| formula | symmetry | functional | result |
|---|---|---|---|
| AuLaO2 | P63/mmc | GGA-PBEsol | unit cell volume (8 atoms) 151.2 Å³; volume per atom 18.91 Å³ |
| LaZnPO | #129 | r²SCAN | unit cell volume (Z = 2) 145.0 Å³; volume per atom 18.13 Å³ |
| Cd3Mg3S2Se4 | #156 | AM05 | volume of the conventional unit cell (12 atoms) 315.2 Å³; volume per atom 26.27 Å³ |
| Ir3Au2 | #166 | GGA-PBEsol | unit cell volume (hexagonal axes) 227.3 Å³; number of formula units Z 3; volume per atom 15.15 Å³ |
| B2 PdIn | - | GAM | conventional cell volume (2 atoms) 36.90 Å³ |
| LuPaO4 | #123 | r²SCAN | volume of the conventional unit cell (6 atoms) 75.18 Å³; volume per atom 12.53 Å³ |
| Hf4C2Se | #166 | r²SCAN | volume of the unit cell (hexagonal axes) 339.6 Å³; number of atoms in the cell 21; volume per atom 16.17 Å³ |
| WTe2 | #31 | r2SCAN+rVV10 | unit cell volume (Z = 4) 316.1 Å³; volume per atom 26.34 Å³ |
| WZrS4 | #187 | PBE+D3(BJ) | cell volume (Z = 1) 115.7 Å³; volume per atom 19.29 Å³ |
| MoAgPt | Cmmm | GGA-PBEsol | conventional cell volume (Z = 4) 185.6 Å³ |
| Fe3N | P6322 | r²SCAN | unit cell volume (8 atoms) 81.27 Å³; volume per atom 10.16 Å³ |
| Ca2ScSbO6 | P21/c | HSE | cell volume (20 atoms) 242.7 Å³ |
| In3GaSe3 | #58 | r²SCAN | unit-cell volume (28 atoms) 778.1 Å³; volume per atom 27.79 Å³ |
| NpCu4Al8 | #139 | r²SCAN | volume of the conventional unit cell (Z = 2) 391.0 Å³; volume per atom 15.04 Å³ |
| SrMg4Sn2 | #136 | r²SCAN | volume of the conventional unit cell (Z = 2) 368.3 Å³ |
| cubic perovskite YAlO3 | - | HSE | conventional cell volume (5 atoms) 49.65 Å³ |
| Cs7Sc15S24 | #162 | r2SCAN+rVV10 | conventional cell volume 1122 Å³; number of formula units Z 1; volume per atom 24.39 Å³ |
| PbSnTe2 | #2 | r2SCAN+rVV10 | volume of the unit cell (Z = 4) 526.5 Å³; volume per atom 32.91 Å³ |
| pseudobrookite-type MgTi2O5 | - | r²SCAN | conventional cell volume (Z = 4) 351.7 Å³; volume per atom 10.99 Å³ |
| TaB | #225 | GGA-PBE | unit-cell volume 97.12 Å³; number of atoms in the cell 8 |
| Ca3Y2C10 | #71 | r²SCAN | unit-cell volume 444.3 Å³; number of atoms in the cell 30 |
| orthorhombic GeS | Pnma | optB86b-vdW | volume of the conventional unit cell 163.2 Å³; number of formula units Z 4 |
| LiMgAs | #62 | PBE+D3(BJ) | cell volume V 230.7 Å³; number of atoms in the cell 12 |
| Ca6ZrSe2S6 | #225 | GGA-PBEsol | unit cell volume (Z = 4) 1455 Å³ |